DFT results

formula	symmetry	system	functional	result
tetragonal perovskite strontium tin oxide	-	Sb at the Sn position (Sb_Sn), defect formation energy minimized over growth conditions	r²SCAN with HSE06 band edges	ΔEf(q = +1) with the Fermi energy at the VBM -2.98 eV; ΔEf(q = 0) with the Fermi energy at the VBM 0.48 eV
MgTaRh2	Fm-3m	-	r²SCAN	D(EF) with spin-orbit interaction 0.76 per eV per atom; cohesive energy Ec including the spin-orbit interaction 5.54 eV/atom